Task: estimate the DFT (r2SCAN) result for BiAl(BO3)2 (space group P63/m, No. 176).
Answer: unit-cell volume (20 atoms) 204.8 Å³

Task: estimate the DFT (r2SCAN) result for NdZn2Ga2 (space group I4/mmm).
Answer: volume of the unit cell (10 atoms) 187.7 Å³

Task: estimate the MS1 result for Ca2CN2O (space group R-3m).
Answer: volume of the unit cell (hexagonal axes, 18 atoms) 258.7 Å³

Task: estimate the DFT (r2SCAN) result for Cs3ZnSn4 (space group Pmmn, No. 59).
Answer: cell volume 689.4 Å³ and number of atoms in the cell 16

Task: estimate the revPBE result for W3Mo2 (space group I4/mmm, No. 139).
Answer: unit cell volume 162.2 Å³ and number of atoms in the cell 10

Q: What does DFT (PBEsol) give for cubic SrZrO3 (space group Pm-3m)?
A: The unit cell volume (5 atoms) is 70.63 Å³ and the volume per atom is 14.13 Å³.

Q: What does DFT (r2SCAN) give for Dy2Co2I (space group P63/mmc, No. 194)?
A: The unit-cell volume is 231.3 Å³, the number of formula units Z is 2 and the volume per atom is 23.13 Å³.

Task: estimate the MS2 result for cubic potassium manganese fluoride.
Answer: cell volume (Z = 1) 73.65 Å³

Task: estimate the r²SCAN+rVV10 result for NaCuAl2Te4 (space group Pc, No. 7).
Answer: unit cell volume (Z = 2) 484.6 Å³

Q: What does LAK give for hcp magnesium?
A: The unit cell volume is 44.62 Å³ and the number of atoms in the cell is 2.

Task: estimate the r²SCAN+D3(BJ) result for Al2S2ClBr (space group Cm, No. 8).
Answer: unit cell volume 300.1 Å³ and number of formula units Z 2

Task: estimate the PET-MAD-S 1.6 (machine-learned potential) result for Mg2Zn3S2Te3 (space group R3m).
Answer: unit cell volume (hexagonal axes) 790.1 Å³, number of atoms in the cell 30 and volume per atom 26.34 Å³

Q: What does DFT (PBE) give for Lu6AuHg (space group Pm-3, No. 200)?
A: The volume of the conventional unit cell is 204.2 Å³, the number of atoms in the cell is 8 and the volume per atom is 25.52 Å³.

Q: What does HSEsol give for Cu2TlAlS4 (space group I-4, No. 82)?
A: The conventional cell volume (16 atoms) is 316.0 Å³.

Task: estimate the hybrid DFT (HSE06) result for SrCaO6 (space group C2, No. 5).
Answer: conventional cell volume 214.0 Å³ and number of formula units Z 2

Q: What does DFT (PBE) give for magnesium metastannate (space group R32, No. 155)?
A: The unit cell volume (hexagonal axes, Z = 6) is 348.6 Å³.

Task: estimate the HSE06+D3 result for MnAuNbS4 (space group P3m1, No. 156).
Answer: cell volume V 124.9 Å³ and number of atoms in the cell 7

Task: estimate the PET-OMAD-S (machine-learned potential) result for Sb4Se3Te3 (space group Immm, No. 71).
Answer: unit cell volume 558.9 Å³ and number of atoms in the cell 20

Q: What does DFT (r2SCAN) give for YInO3 (space group P63/mmc)?
A: The cell volume V (Z = 2) is 141.4 Å³ and the volume per atom is 14.14 Å³.

Q: What does MACE-MPA-0 (machine-learned potential) give for MnFe2 (space group C2/m, No. 12) (remark: doubtful)?
A: The cell volume V (6 atoms) is 64.56 Å³.

Task: estimate the DFT (r2SCAN) result for Hg2Cd2S3Te (space group P4mm).
Answer: unit cell volume 191.5 Å³, number of formula units Z 1 and volume per atom 23.94 Å³

Task: estimate the hybrid DFT (HSE06) result for Hg2CdTe3 (space group I4/mmm, No. 139).
Answer: volume of the unit cell (Z = 2) 336.9 Å³ and volume per atom 28.08 Å³

Q: What does BLYP give for γ′-Fe4N (space group Pm-3m)?
A: The unit cell volume is 56.85 Å³ and the number of formula units Z is 1.

Q: What does PBE+U give for Ba3Mn2O5 (space group Immm, No. 71)?
A: The conventional cell volume (20 atoms) is 350.6 Å³ and the volume per atom is 17.53 Å³.

Task: estimate the DFT (PBEsol) result for Y2Mg3Si2 (space group C2/m, No. 12).
Answer: unit-cell volume (Z = 2) 301.4 Å³

Task: estimate the PET-OMat-S (machine-learned potential) result for In3Sb (space group Pm-3m, No. 221).
Answer: cell volume V (4 atoms) 114.3 Å³

Q: What does MACE-MPA-0 (machine-learned potential) give for Ti2NbSn (space group Ama2)?
A: The cell volume V (Z = 4) is 290.8 Å³.

Q: What does DFT (r2SCAN) give for Ta3AlC2 (space group P63/mmc, No. 194)?
A: The unit cell volume is 158.4 Å³ and the number of formula units Z is 2.

Q: What does DFT (r2SCAN) give for sodium zinc antimonide (space group P4/nmm, No. 129)?
A: The unit cell volume is 145.4 Å³ and the number of atoms in the cell is 6.

Q: What does DFT (PBEsol) give for MgCdHgO3 (space group Cm, No. 8)?
A: The unit cell volume is 359.5 Å³ and the number of atoms in the cell is 24.

Task: estimate the DFT (r2SCAN) result for CrNi2Pd9 (space group P4/mmm, No. 123).
Answer: volume of the unit cell 171.0 Å³, number of atoms in the cell 12 and volume per atom 14.25 Å³

Q: What does hybrid DFT (HSE06) give for Gd4SnSe3 (space group I4/mmm, No. 139)?
A: The unit-cell volume is 422.1 Å³, the number of formula units Z is 2 and the volume per atom is 26.38 Å³.